{"formula": "zinc telluride", "case": "complex of a tellurium vacancy and an interstitial hydrogen atom", "xc": "HSE06", "remark": "v_Te–H_i can rearrange into a lower defect; v_Te can rearrange into a lower defect", "binding energy for (V_Te–H_i)• formed from V_Te× + H_i• (energy released on pairing) [eV]": 2.09}
{"formula": "LiCa3P2H", "sg": "Pnma", "xc": "r²SCAN", "main component Vzz of the EFG tensor at Li [×10²¹ V/m²]": 0.22, "ηQ(Li)": 0.17, "modulus of the lithium nuclear quadrupole coupling e²Qq/h [MHz]": 0.208, "highest NQR transition frequency for Li [MHz]": 0.105, "main component Vzz of the EFG tensor at H [×10²¹ V/m²]": 0.048, "ηQ(H)": 0.75}
{"formula": "Sr2CaBiO6", "sg": "P21/c", "xc": "r²SCAN", "total spin moment M_spin with spin–orbit coupling (SOC) [μB per formula unit]": 1.00}
{"formula": "Sr2NiGe3", "sg": "P6/mmm", "case": "(11-21) surface, no spin", "xc": "r²SCAN", "surface energy σ [J m-2]": 0.91}
{"formula": "a-Hf–Al–O–N (34.4 at.% Hf, 2.6 at.% Al, 43.5 at.% O and 19.5 at.% N)", "xc": "r2SCAN+rVV10", "remark": "a learned potential made the glass", "Cahill-Pohl minimum thermal conductivity at 300 K [W/(m K)]": 0.94, "high-temperature limit of the Cahill-Pohl minimum thermal conductivity [W/(m K)]": 1.0, "longitudinal sound velocity vl [km/s]": 4.91, "transverse sound velocity [km/s]": 2.58}
{"formula": "β-Ga2O3", "sg": "C2/m", "case": "Al on Ga's site next to N on O's site", "xc": "HSE06", "remark": "Al_Ga–N_O(+5) may not be converged; the host may rearrange around Al_Ga–N_O(+5); shallow levels aren't counted", "max. stable charge state [e]": 5}
{"formula": "Ca3LaTe4", "sg": "I4/mmm", "xc": "r2SCAN+rVV10", "average partial charge on calcium by Bader partitioning [e]": 1.45, "average partial charge on lanthanum by Bader partitioning [e]": 1.60, "average partial charge on tellurium by Bader partitioning [e]": -1.48}
{"formula": "In2Te2Se(010) slab", "sg": "Cc", "case": "top layer TeSe, then In", "xc": "r2SCAN+rVV10", "surface energy σ [J m-2]": 0.41}